DFT results

| Crystal | Symmetry | Method | Result |
|---|---|---|---|
| MgBeC | F-43m | GGA-PBE | conventional cell volume (Z = 4) 120.6 Å³ |
| CdZn$_{3}$Se$_{4}$ | No. 121 | B3PW91 | conventional cell volume (16 atoms) 393.8 Å³; volume per atom 24.61 Å³ |
| TaVO$_{4}$ | No. 65 | HSE | conventional cell volume 132.7 Å³; number of formula units Z 2 |
| Zr$_{3}$Se$_{2}$S$_{4}$ | No. 156 | r²SCAN+rVV10 | conventional cell volume (9 atoms) 213.8 Å³ |
| Ta$_{8}$Nb$_{2}$C$_{5}$ | No. 12 | SevenNet-0 (machine-learned potential) | conventional cell volume (30 atoms) 423.0 Å³ |
| NaBa2BrO6 | Fm-3m | r²SCAN | conventional cell volume (Z = 4) 549.2 Å³; volume per atom 13.73 Å³ |
| NaLaSeS | No. 12 | mBEEF | conventional cell volume (Z = 4) 428.9 Å³ |
| Ti | P6/mmm | GFN1-xTB (tight binding) | conventional cell volume 54.65 Å³; number of atoms in the cell 3; volume per atom 18.22 Å³ |
| 3R-molybdenum ditelluride | - | LDA | conventional cell volume (hexagonal axes, 9 atoms) 224.0 Å³; volume per atom 24.89 Å³ |
| ZrNbW2N4 | Pmm2 | GGA-PBEsol | conventional cell volume 83.78 Å³; number of atoms in the cell 8 |
| Co$_{2}$NiAl$_{9}$ | No. 71 | r²SCAN | conventional cell volume 1368 Å³; number of atoms in the cell 96; volume per atom 14.25 Å³ |
| magnesium nitride (Mg$_{3}$N$_{2}$) | No. 194 | GGA-PBEsol | conventional cell volume (Z = 2) 125.7 Å³; volume per atom 12.57 Å³ |
| Cs3NiO2(O2)2 | P-1 | r²SCAN+U | conventional cell volume 483.8 Å³; number of formula units Z 2; volume per atom 24.19 Å³ |
| LiCo$_{5}$Al$_{6}$ | No. 164 | r²SCAN | conventional cell volume (Z = 1) 138.2 Å³; volume per atom 11.52 Å³ |
| LuPtSn | No. 189 | GGA-PBE | conventional cell volume (9 atoms) 191.4 Å³ |
| TaVN$_{2}$ | No. 25 | GGA-PBEsol | conventional cell volume (4 atoms) 38.26 Å³ |